{"formula": "Mg3SiPN5", "sg": "No. 1", "xc": "r²SCAN+rVV10", "unit-cell volume [Å³]": 213.2, "number of atoms in the cell": 20}
{"formula": "Cr3Rh", "sg": "Pm-3m", "xc": "r²SCAN", "unit-cell volume [Å³]": 48.48, "number of formula units Z": 1}
{"formula": "indium phosphide", "xc": "HSE06+D3", "unit-cell volume [Å³]": 198.2, "number of formula units Z": 4}
{"formula": "Bi4S3Te3", "sg": "No. 160", "xc": "optB86b-vdW", "unit-cell volume (hexagonal axes) [Å³]": 898.9, "number of formula units Z": 3}